{"formula": "Sc2PtSi3", "sg": "Fmmm", "xc": "r²SCAN", "energy above hull [meV/atom]": 21, "cohesive energy [eV/atom]": 5.54, "states at Fermi level [per eV per atom]": 0.47, "unenhanced Sommerfeld coefficient [mJ/(mol K²)]": 6.60, "density [g/cm³]": 5.89, "formation energy with spin-orbit coupling [eV/atom]": -0.916}
{"formula": "W3CrB3", "sg": "Cmcm", "xc": "r²SCAN", "energy above hull [meV/atom]": 26, "cohesive energy [eV/atom]": 6.91, "states at Fermi level [per eV per atom]": 0.37, "unenhanced Sommerfeld coefficient [mJ/(mol K²)]": 6.09, "density [g/cm³]": 14.4, "formation energy with spin-orbit coupling [eV/atom]": -0.331}
{"formula": "BaAu2Zn2In", "sg": "P-3m1", "xc": "r²SCAN", "energy above hull [meV/atom]": 70, "cohesive energy [eV/atom]": 2.84, "states at Fermi level [per eV per atom]": 0.41, "unenhanced Sommerfeld coefficient [mJ/(mol K²)]": 5.82, "density [g/cm³]": 9.33, "formation energy with spin-orbit coupling [eV/atom]": -0.474}
{"formula": "ScTi6Ge4", "sg": "R-3m", "xc": "r²SCAN", "energy above hull [meV/atom]": 122, "cohesive energy [eV/atom]": 4.97, "states at Fermi level [per eV per atom]": 0.72, "unenhanced Sommerfeld coefficient [mJ/(mol K²)]": 18.8, "density [g/cm³]": 5.55}
{"formula": "SrAuZnGe2", "sg": "I-4m2", "xc": "r²SCAN", "energy above hull [meV/atom]": 13, "cohesive energy [eV/atom]": 3.38, "states at Fermi level [per eV per atom]": 0.23, "unenhanced Sommerfeld coefficient [mJ/(mol K²)]": 2.70, "density [g/cm³]": 7.94, "formation energy with spin-orbit coupling [eV/atom]": -0.494}
{"formula": "HfRhIrAl", "sg": "F-43m", "xc": "r²SCAN", "energy above hull [meV/atom]": 49, "cohesive energy [eV/atom]": 6.69, "states at Fermi level [per eV per atom]": 0.65, "unenhanced Sommerfeld coefficient [mJ/(mol K²)]": 6.16, "density [g/cm³]": 13.41, "formation energy with spin-orbit coupling [eV/atom]": -1.058}
{"formula": "CuMnCl4", "sg": "P2/m", "xc": "r2SCAN+U+rVV10", "energy above hull [meV/atom]": 39, "states at Fermi level [per eV per atom]": 0.42, "unenhanced Sommerfeld coefficient [mJ/(mol K²)]": 6.00, "density [g/cm³]": 3.33}
{"formula": "Ba2SrRuO6", "sg": "Fm-3m", "xc": "r²SCAN", "energy above hull [meV/atom]": 14, "cohesive energy [eV/atom]": 5.26, "states at Fermi level [per eV per atom]": 0.64, "unenhanced Sommerfeld coefficient [mJ/(mol K²)]": 15.1, "density [g/cm³]": 5.95}
{"formula": "Hf2NbAl", "sg": "P4/mmm", "xc": "r²SCAN", "energy above hull [meV/atom]": 58, "cohesive energy [eV/atom]": 5.90, "states at Fermi level [per eV per atom]": 0.90, "unenhanced Sommerfeld coefficient [mJ/(mol K²)]": 8.48, "density [g/cm³]": 10.17, "formation energy with spin-orbit coupling [eV/atom]": -0.216}
{"formula": "PuPtGeH", "sg": "P-6m2", "xc": "r²SCAN", "energy above hull [meV/atom]": 37, "cohesive energy [eV/atom]": 4.55, "states at Fermi level [per eV per atom]": 0.74, "unenhanced Sommerfeld coefficient [mJ/(mol K²)]": 6.96, "density [g/cm³]": 13.33, "formation energy with spin-orbit coupling [eV/atom]": -0.759}
{"formula": "Ti4Co7Ge6", "sg": "Im-3m", "xc": "r²SCAN", "energy above hull [meV/atom]": 30, "cohesive energy [eV/atom]": 4.84, "states at Fermi level [per eV per atom]": 0.49, "unenhanced Sommerfeld coefficient [mJ/(mol K²)]": 19.7, "density [g/cm³]": 7.83}
{"formula": "MoFePt4", "sg": "C2/m", "xc": "r²SCAN", "energy above hull [meV/atom]": 42, "cohesive energy [eV/atom]": 5.81, "states at Fermi level [per eV per atom]": 0.54, "unenhanced Sommerfeld coefficient [mJ/(mol K²)]": 7.62, "density [g/cm³]": 17.42, "formation energy with spin-orbit coupling [eV/atom]": -0.290}